Computed values

hybrid DFT (HSE06) predicts that Ag2CdGeTe4 (I-4) has a maximum directional lattice thermal conductivity κ_lat at T = 300 K (BTE with HSE06 force constants) of 1.30 W/m·K.

r2SCAN + spin-orbit coupling predicts that holes in Cu2ZrTeSe2 (C2/m) (remark: The undoped crystal's own electrons and holes change the coefficient by 10 μV/K or more up to 10¹⁸ per cm³ at 300 K, up to 10¹⁹ at 600 K and up to 10²⁰ at 900 K, and the second set's often at heavier doping and lower temperature too. Those values hang on the gap, and on giving electrons and holes the same relaxation time. r2SCAN usually makes a gap too narrow. HSE06 gives these bands a gap of 0.57 eV) has an absolute Seebeck coefficient S(T = 600 K) at doping level N = 1e+18 cm⁻³ of 127 uV/K, an absolute Seebeck coefficient S(T = 600 K) at doping level N = 1e+19 cm⁻³ of 207 uV/K and an absolute Seebeck coefficient S(T = 600 K) at doping level N = 1e+20 cm⁻³ of 112 uV/K.

DFT (r2SCAN) gives Li2AgAsO4 (I-42m) an E above hull of 22 meV atom⁻¹, an atomization energy per atom of 4.15 eV per atom and a D_calc of 4.65 g/cm3.

DFT (r2SCAN) predicts that orthorhombic NaBaZrF7 (#62) has a valence-band separation E_v1 − E_v2 of 0.00 eV.

PET-MAD-S 1.6+D3(BJ) (machine-learned potential) predicts that monoclinic Ba2Ag5BiSe2S4 (#12) has a shear sound speed (polycrystalline) of 1.695 km/s and a Debye temperature Θ_D from the average sound velocity of 196.4 K.

r2SCAN+rVV10 predicts that amorphous In0.57Zn0.29Al0.14O1.35 (remark: a learned potential made the glass) has a Cahill-Watson-Pohl minimum thermal conductivity at T = 300 K of 0.94 W/m·K, a Cahill minimum lattice thermal conductivity κ_min at high temperature of 1.1 W/m·K, a P-wave velocity V_P of 5.16 km/s and a shear-wave velocity V_S of 2.58 km/s.

DFT (PBEsol) gives trigonal GaBP2 (#156) (+2.4% (10-10) biaxial strain) a volume per atom of 16.1 Å³/atom.

DFT (r2SCAN) gives orthorhombic HfZr2Cu (#63) a shear modulus of 31 GPa and a Young's modulus E of 85 GPa.

DFT (r2SCAN) gives hexagonal TiTa2B6 (#191) a D_calc of 9.83 g/cm3, a decomposition energy ΔE_d (compound minus competing phases) of 19 meV atom⁻¹, an atomization energy per atom of 7.27 eV per atom and a density of states at the Fermi level of 0.23 per eV per atom.

r2SCAN+D3(BJ) gives monoclinic La2GaSbTe6 (#8) a lowest zone-center optical phonon frequency (negative if imaginary) of 19.08 cm⁻¹.

r2SCAN+rVV10 predicts that monoclinic Sr3MgI6Br2 (#12) has an E above hull of 69 meV atom⁻¹, an atomization energy per atom of 3.44 eV per atom, a D_calc of 4.10 g/cm3 and a SOC-corrected formation energy of -1.815 eV per atom.

hybrid DFT (HSE06) gives oxygen-vacancy-assisted migration of oxygen-site chlorine in MgO (singly positive) (remark: At the highest saddle the closed shell isn't the lowest electronic state) an energy barrier for three-dimensional migration of 4.83 eV and an energy of the highest saddle point for an impurity jump of 4.74 eV.